Simulation summary

We ran r2SCAN+U on Ni-diopside (CaNiSi2O6) and found that its magnetic moment per formula unit is 0.00 μB.

We ran r²SCAN on Mg2InRu3Co6C3 (C2/m) (remark: another spin order may be lower) and found that its magnetic moment per formula unit is 5.24 μB.

We ran r²SCAN on Cu11Au7Si2 (Cm) and found that its magnetic moment per formula unit is 0.00 μB.

When LiCaBi (P-62m) is calculated with r2SCAN+rVV10, the magnetic moment per formula unit is 0.00 μB.

When LiCrSi2O6 (P2_1/c) is calculated with r2SCAN+U, the magnetic moment per formula unit is 0.00 μB.

We ran r²SCAN on Co4GeP3 (P2_1/m) (remark: the magnetic order is undecided) and found that its magnetic moment per formula unit is 0.46 μB.

We ran r²SCAN on Co2CrGe (Fm-3m) and found that its magnetic moment per formula unit is 4.0 μB.

When InBO2 (Cmc2_1) is calculated with r2SCAN+rVV10, the magnetic moment per formula unit is 0.00 μB.

We ran r²SCAN on Y2RhCuAs2 (Pmmn) and found that its magnetic moment per formula unit is 0.00 μB.

When VHf2SSe5 (Cm) is calculated with r²SCAN (remark: another spin order may be lower), the magnetic moment per formula unit is 1.16 μB.

We ran revPBE on CaFe4Sb12 skutterudite and found that its magnetic moment per formula unit is 1.99 μB.

When Li2WO4 (lithium tungstate) (P2/c) is calculated with r²SCAN, the magnetic moment per formula unit is 0.00 μB.

When CdAl4Sb4S (R3m) is calculated with r2SCAN+rVV10, the magnetic moment per formula unit is 0.00 μB.

We ran r²SCAN on HfMnNiZn2Ge4 (P-4m2) and found that its magnetic moment per formula unit is 1.61 μB.

When La4Ta2O11 (P4_2/n) is calculated with r²SCAN, the magnetic moment per formula unit is 0.00 μB.

We ran r²SCAN on Sc3B4Br (R-3m) and found that its magnetic moment per formula unit is 0.00 μB.

When W2O2Te3Se4Cl8 (Cc) is calculated with r2SCAN+U+rVV10, the magnetic moment per formula unit is 2.00 μB.

When VFe (P2_1/m) is calculated with r2SCAN+SOC (remark: not the ground state; doubtful), the magnetic moment per formula unit is 1.26 μB.

We ran GGA-PBE on LiSc3Al3Si2 (Amm2) and found that its magnetic moment per formula unit is 0.00 μB.

When CoCu (P3m1) is calculated with WC, the magnetic moment per formula unit is 1.54 μB.

We ran r²SCAN on ZrTa2Si2C2 (R-3m) and found that its magnetic moment per formula unit is 0.00 μB.

We ran r2SCAN+rVV10 on Sc2CH2 (P-3m1) and found that its magnetic moment per formula unit is 0.00 μB.

When Pd2Cu2H (P4/mmm) is calculated with r²SCAN, the magnetic moment per formula unit is 0.00 μB.

We ran r²SCAN on CoZr3S6 (R-3) and found that its magnetic moment per formula unit is 1.74 μB.